First-principles data

Formula, Space group, Method, Result
Sr2NiRh, R3m, r2SCAN+rVV10, worst-axis resistivity scaling figure of merit ρ_0 × λ 61.4 ×10⁻¹⁶ Ω m²
Ti₃Rh₄In, R3̄m, DFT (r2SCAN), worst-axis resistivity scaling figure of merit ρ_0 × λ 18.9 ×10⁻¹⁶ Ω m²
YHf3, P63/mmc, DFT (r2SCAN), worst-axis resistivity scaling figure of merit ρ_0 × λ 33.7 ×10⁻¹⁶ Ω m²
NbVNi, Imma, DFT (r2SCAN), worst-axis resistivity scaling figure of merit ρ_0 × λ 15.2 ×10⁻¹⁶ Ω m²; spin polarization P of the electric current 1 %
Tb2Pd2In, P4/mbm, DFT (r2SCAN), worst-axis resistivity scaling figure of merit ρ_0 × λ 21.3 ×10⁻¹⁶ Ω m²
VCr₂Ga, Ama2, DFT (r2SCAN), worst-axis resistivity scaling figure of merit ρ_0 × λ 27.5 ×10⁻¹⁶ Ω m²; spin polarization P of the electric current 26 %
Am₅CmN₆, C2/m, DFT (r2SCAN), worst-axis resistivity scaling figure of merit ρ_0 × λ 22.9 ×10⁻¹⁶ Ω m²; spin polarization P of the electric current 100 %
IrAl3, Cmcm, DFT (r2SCAN), worst-axis resistivity scaling figure of merit ρ_0 × λ 38.1 ×10⁻¹⁶ Ω m²
HoPdGe, Pmmn, DFT (r2SCAN), worst-axis resistivity scaling figure of merit ρ_0 × λ 40.7 ×10⁻¹⁶ Ω m²
LaCu₂Ga₂, I4/mmm, DFT (r2SCAN), worst-axis resistivity scaling figure of merit ρ_0 × λ 18.0 ×10⁻¹⁶ Ω m²
Y₅HfSb₆, C2/m, r2SCAN+rVV10, worst-axis resistivity scaling figure of merit ρ_0 × λ 38.9 ×10⁻¹⁶ Ω m²
Ti₄CSb₂, Pbam, DFT (r2SCAN), worst-axis resistivity scaling figure of merit ρ_0 × λ 31.5 ×10⁻¹⁶ Ω m²
K₄Ce₃HfS₈, R3̄m, r2SCAN+rVV10, worst-axis resistivity scaling figure of merit ρ_0 × λ 82.3 ×10⁻¹⁶ Ω m²; spin polarization P of the electric current 11 %
CuAl₃, P4₂/n, DFT (r2SCAN), worst-axis resistivity scaling figure of merit ρ_0 × λ 15.0 ×10⁻¹⁶ Ω m²
Pt₃Ag₂, I4/mmm, DFT (r2SCAN), worst-axis resistivity scaling figure of merit ρ_0 × λ 17.4 ×10⁻¹⁶ Ω m²
Ba₅Mg₄Zn, P4/mmm, DFT (r2SCAN), worst-axis resistivity scaling figure of merit ρ_0 × λ 24.2 ×10⁻¹⁶ Ω m²